Calculated properties

Calculations on MgGaTi(PO4)3 in No. 161 with r²SCAN+U, at 300 K with vibrations yield a mean atomic volume at room temperature including lattice vibrations from r2SCAN with a Hubbard U correction of 11.93 Å^3/atom.